We ran BEEF-vdW on cotunnite HfO<sub>2</sub> and found that its cell volume is 121.2 Å³, its number of atoms in the cell is 12 and its volume per atom is 10.10 Å³. When trigonal ordered In<sub>0.5</sub>Al<sub>0.5</sub>P (P3m1) is calculated with revTPSS, the cell volume is 92.29 Å³ and the number of atoms in the cell is 4. We ran BEEF-vdW on Sb2GeS (I-42d) and found that its cell volume (Z = 4) is 498.5 Å³ and its volume per atom is 31.16 Å³. When orthorhombic Ca<sub>3</sub>MgF<sub>8</sub> (Cmmm) is calculated with AM05, the cell volume (Z = 2) is 306.3 Å³. We ran r2SCAN on tetragonal LaAg<sub>2</sub>Cd<sub>8</sub>In (I4<sub>1</sub>/amd) and found that its cell volume (Z = 4) is 1051 Å³. When tetragonal TiWO<sub>5</sub> (I4mm) is calculated with PBEsol, the cell volume is 243.0 Å³, the number of formula units Z is 2 and the volume per atom is 17.36 Å³. We ran HSE06 on La15ScMo8O48 (Cm) and found that its cell volume is 2301 Å³ and its number of formula units Z is 2. We ran r2SCAN on cubic ZrRuTe (F-43m) and found that its cell volume is 249.3 Å³ and its number of formula units Z is 4. When Ti2Pt2GeSi (R3m) is calculated with PBEsol, the cell volume (hexagonal axes) is 609.9 Å³, the number of formula units Z is 6 and the volume per atom is 16.94 Å³. When rhombohedral Hf<sub>3</sub>N (R-3m) is calculated with r2SCAN, the cell volume (hexagonal axes, 12 atoms) is 206.5 Å³. When tetragonal LaRhAuSi<sub>2</sub> (I-4m2) is calculated with r2SCAN, the cell volume is 184.8 Å³ and the number of atoms in the cell is 10. We ran r²SCAN+rVV10 on monoclinic Cu<sub>3</sub>Te<sub>4</sub> (C2/m) and found that its cell volume (Z = 2) is 332.1 Å³.